DFT results

Within r2SCAN+rVV10, monoclinic Na3ErCl6 (#14) is found to have a Na rms displacement from equilibrium along a, ⟨u_a²⟩^(1/2), at 298 K of 0.180 Å, a square root of the b-axis mean-square displacement of Na at 298 K of 0.153 Å, an rms vibrational amplitude of sodium in the c direction at 298 K of 0.214 Å, an Er rms displacement from equilibrium along a, ⟨u_a²⟩^(1/2), at 298 K of 0.127 Å, a square root of the b-axis mean-square displacement of Er at 298 K of 0.116 Å and an rms vibrational amplitude of erbium in the c direction at 298 K of 0.126 Å.
Mg3MnSe4 (Pmn21) was studied in r2SCAN+rVV10, where its Mg rms displacement from equilibrium along a, ⟨u_a²⟩^(1/2), at 298 K equals 0.125 Å, its square root of the b-axis mean-square displacement of Mg at 298 K equals 0.126 Å, its rms vibrational amplitude of magnesium in the c direction at 298 K equals 0.131 Å, its Mn rms displacement from equilibrium along a, ⟨u_a²⟩^(1/2), at 298 K equals 0.125 Å, its square root of the b-axis mean-square displacement of Mn at 298 K equals 0.125 Å and its rms vibrational amplitude of manganese in the c direction at 298 K equals 0.131 Å.
BiNiB3O7 (Aem2) was studied in r2SCAN+U, where its Bi rms displacement from equilibrium along a, ⟨u_a²⟩^(1/2), at 298 K equals 0.067 Å, its square root of the b-axis mean-square displacement of Bi at 298 K equals 0.078 Å, its rms vibrational amplitude of bismuth in the c direction at 298 K equals 0.064 Å, its Ni rms displacement from equilibrium along a, ⟨u_a²⟩^(1/2), at 298 K equals 0.055 Å, its square root of the b-axis mean-square displacement of Ni at 298 K equals 0.056 Å and its rms vibrational amplitude of nickel in the c direction at 298 K equals 0.068 Å.
hexagonal Ca5(PO4)3Br (#176) was studied in r2SCAN, where its rms vibrational amplitude of calcium in the c direction at 298 K equals 0.078 Å, its 298 K rms displacement ⟨u_⊥c²⟩^(1/2) of calcium atoms equals 0.098 Å, its rms vibrational amplitude of phosphorus in the c direction at 298 K equals 0.073 Å, its 298 K rms displacement ⟨u_⊥c²⟩^(1/2) of phosphorus atoms equals 0.073 Å, its rms vibrational amplitude of oxygen in the c direction at 298 K equals 0.100 Å and its 298 K rms displacement ⟨u_⊥c²⟩^(1/2) of oxygen atoms equals 0.106 Å.
tetragonal YCuOSe (#129) was studied in r2SCAN, where its rms vibrational amplitude of yttrium in the c direction at 298 K equals 0.084 Å, its 298 K rms displacement ⟨u_⊥c²⟩^(1/2) of yttrium atoms equals 0.072 Å, its rms vibrational amplitude of copper in the c direction at 298 K equals 0.143 Å, its 298 K rms displacement ⟨u_⊥c²⟩^(1/2) of copper atoms equals 0.145 Å, its rms vibrational amplitude of oxygen in the c direction at 298 K equals 0.094 Å and its 298 K rms displacement ⟨u_⊥c²⟩^(1/2) of oxygen atoms equals 0.072 Å.
monoclinic CuCrHfS4 (#8) was studied in r2SCAN, where its Cu rms displacement from equilibrium along a, ⟨u_a²⟩^(1/2), at 298 K equals 0.083 Å, its square root of the b-axis mean-square displacement of Cu at 298 K equals 0.139 Å, its rms vibrational amplitude of copper in the c direction at 298 K equals 0.134 Å, its Cr rms displacement from equilibrium along a, ⟨u_a²⟩^(1/2), at 298 K equals 0.078 Å, its square root of the b-axis mean-square displacement of Cr at 298 K equals 0.079 Å and its rms vibrational amplitude of chromium in the c direction at 298 K equals 0.081 Å.
Within r2SCAN+U, monoclinic SrCoP2O7 (#14) is found to have a Sr rms displacement from equilibrium along a, ⟨u_a²⟩^(1/2), at 298 K of 0.079 Å, a square root of the b-axis mean-square displacement of Sr at 298 K of 0.087 Å, an rms vibrational amplitude of strontium in the c direction at 298 K of 0.093 Å, a Co rms displacement from equilibrium along a, ⟨u_a²⟩^(1/2), at 298 K of 0.086 Å, a square root of the b-axis mean-square displacement of Co at 298 K of 0.078 Å and an rms vibrational amplitude of cobalt in the c direction at 298 K of 0.080 Å.
Within r2SCAN, orthorhombic In2CrS4 (#74) is found to have an In rms displacement from equilibrium along a, ⟨u_a²⟩^(1/2), at 298 K of 0.109 Å, a square root of the b-axis mean-square displacement of In at 298 K of 0.096 Å, an rms vibrational amplitude of indium in the c direction at 298 K of 0.105 Å, a Cr rms displacement from equilibrium along a, ⟨u_a²⟩^(1/2), at 298 K of 0.101 Å, a square root of the b-axis mean-square displacement of Cr at 298 K of 0.093 Å and an rms vibrational amplitude of chromium in the c direction at 298 K of 0.110 Å.
rhombohedral Sb10Se3 (#166) was studied in r2SCAN+rVV10, where its rms vibrational amplitude of antimony in the c direction at 298 K equals 0.140 Å, its 298 K rms displacement ⟨u_⊥c²⟩^(1/2) of antimony atoms equals 0.107 Å, its rms vibrational amplitude of selenium in the c direction at 298 K equals 0.123 Å and its 298 K rms displacement ⟨u_⊥c²⟩^(1/2) of selenium atoms equals 0.113 Å.
Within r2SCAN+U, CrTiMoO6 (P42nm) is found to have an rms vibrational amplitude of chromium in the c direction at 298 K of 0.052 Å, a 298 K rms displacement ⟨u_⊥c²⟩^(1/2) of chromium atoms of 0.056 Å, an rms vibrational amplitude of titanium in the c direction at 298 K of 0.076 Å, a 298 K rms displacement ⟨u_⊥c²⟩^(1/2) of titanium atoms of 0.080 Å, an rms vibrational amplitude of molybdenum in the c direction at 298 K of 0.059 Å and a 298 K rms displacement ⟨u_⊥c²⟩^(1/2) of molybdenum atoms of 0.065 Å.
monoclinic Li3NbO4 (#13) was studied in r2SCAN, where its O rms displacement from equilibrium along a, ⟨u_a²⟩^(1/2), at 298 K equals 0.080 Å, its square root of the b-axis mean-square displacement of O at 298 K equals 0.082 Å and its rms vibrational amplitude of oxygen in the c direction at 298 K equals 0.078 Å.